K3YAs2S8 in C2/c / r²SCAN+rVV10 / nearest neighbours (As–S): 2.13 Å / nearest neighbours (Y–S): 2.77 Å / nearest neighbours (K–S): 3.12 Å
CeAg2Si2 in I4/mmm, #139 / r2SCAN meta-GGA / field gradient Vzz (Ag): -4.03 ×10²¹ V/m² / field gradient's asymmetry (Ag): 0.00 / field gradient Vzz (Si): 1.43 ×10²¹ V/m² / field gradient's asymmetry (Si): 0.00
Hf7ZrO16 in P-1, N on O's site, site 2i at 0.39 0.85 0.98 / r²SCAN with HSE06 band edges (remark: further charges may be stable) / unpaired electrons (charge +3): 0.00 / unpaired electrons (charge +2): 1 / unpaired electrons (charge +1): 0.00 / unpaired electrons (charge 0): 1 / unpaired electrons (charge -1): 0.00
PbTa2V2O11 in R-3m, #166 / r²SCAN shifted to the HSE06 gap / refractive index at long wavelengths: 2.09 / electronic permittivity: 4.37 / refractive index at 589 nm: 2.16 / birefringence at long wavelengths: 0.042 / birefringence at 589 nm: 0.036 / Abbe number: 22
YLuN2 in P-3m1, #164, at a pressure of 4 GPa / r2SCAN meta-GGA / theoretical band gap: 0.3 eV
olivine Yb2ZnS4 / r2SCAN meta-GGA / states at Fermi level with spin-orbit coupling: 0.40 per eV per atom
wurtzite-derived Zn3MoN4 / r2SCAN meta-GGA / shear modulus: 64 GPa / Young's modulus: 170 GPa
CsRb2KSb2O5 in Cm, #8 / r2SCAN meta-GGA / formation energy: -1.6 eV/atom